DFT results

We ran DFT-r2SCAN on Am2ON (space group R-3m) and found that its nitrogen 2p occupation number per atom is 3.9 and its normalized first moment of the occupied N 2p projected density of states about EF is -3.02 eV.
We ran r2SCAN+rVV10 on AsI (space group C2/m, #12) and found that its effective mass of electrons along the crystallographic b axis is 0.13 mₑ, its electron effective mass me* along the a direction is 0.32 mₑ and its effective electron mass along c* is 2.8 mₑ.
We ran r2SCAN+rVV10 on cubic In2O3(100) deposited on rhombohedral MgPdF6(01-12) and found that its shortest nearest-neighbor distance across the interface is 1.94 Å.
When Sn2Mg3 (space group R-3c, #167) is calculated with DFT-r2SCAN, the perceptual lightness L* is 81, the a* value is -3, the color parameter b* is -11 and the chroma C* is 11.
When a Ta-for-Ti substitution (TaTi) in hexagonal TiBaO3 (2a (0, 0, 0), allowed μi giving the lowest defect ΔHf) is calculated with r2SCAN with HSE06 band edges (remark: further charges may be stable; The perfect crystal gains by a distortion that a defect or a carrier set off in another calculation, so it is probably unstable at 0 K, and these numbers are for the undistorted form), the ΔEf(q = +1) with the Fermi energy at the VBM is -3.03 eV.
When Ru15Sr16O48 (space group P-1, #2) is calculated with DFT-r2SCAN, the Sr 4d partial density of states at the Fermi level per eV per Sr atom is 0.017, the Ru 4d partial density of states at the Fermi level per eV per Ru atom is 0.62 and the O 2p partial density of states at the Fermi level per eV per O atom is 0.096.
We ran DFT-r2SCAN on Sn3Ni2Ca3 (space group C2/m, #12) and found that its interband part of Im ε(ω) at a photon energy of 0.5 eV is 54, its interband part of Im ε(ω) at a photon energy of 0.75 eV is 44, its interband part of Im ε(ω) at a photon energy of 1 eV is 28, its interband part of Im ε(ω) at a photon energy of 1.25 eV is 22, its interband part of Im ε(ω) at a photon energy of 1.5 eV is 17 and its interband part of Im ε(ω) at a photon energy of 2 eV is 11.
When AlNiFeTa (space group F-43m, #216) is calculated with PBEsol+DMFT, the largest paramagnetic-state d-shell local moment at long times is 0.658 Bohr magnetons, the largest equal-time local magnetic moment of any d shell is 1.782 Bohr magnetons and the mass enhancement factor is 1.687.
When WLuN2 (space group Pnma, #62) is calculated with r2SCAN+rVV10 (remark: without scattering by electrons; metallic, and in good metals electrons carry most of the heat; the lattice part leaves out scattering by electrons, so may be too high), the κL along a at 300 K (BTE, r2SCAN) is 22.21 W/(m·K), the lattice thermal conductivity along the b axis at 300 K (BTE, r2SCAN) is 35.35 W/(m·K), the phonon thermal conductivity along the c axis at 300 K from r2SCAN Boltzmann transport calculations is 21.10 W/(m·K), the r2SCAN-BTE orientationally averaged lattice thermal conductivity at 300 K in the isotopically pure limit is 26.79 W/(m·K) and the highest principal lattice thermal conductivity (LTC) at 300 K from an r2SCAN phonon BTE calculation is 35.35 W/(m·K).
When Al5Sr2Li5 (space group Pmmm, #47) is calculated with r2SCAN+rVV10, the formation energy from the elements is -0.18 eV/atom.
We ran DFT-r2SCAN on L10 PtNi (remark: metallic, and in good metals electrons carry most of the heat) and found that its electronic thermal conductivity at 300 K from the Wiedemann–Franz law (PBEsol) is 170 W/(m·K), its B/G ratio is 2.34, its longitudinal speed of sound is 4.78 km s⁻¹, its shear wave velocity is 2.50 km s⁻¹, its average sound speed v_avg is 2.79 km s⁻¹, its Debye temperature θD is 353 K and its minimum lattice thermal conductivity is 0.98 W/(m·K).
We ran DFT-r2SCAN on Ga3Ag2La2 (space group C2/m, #12) and found that its elastic stiffness constant C46 is -9.4 GPa.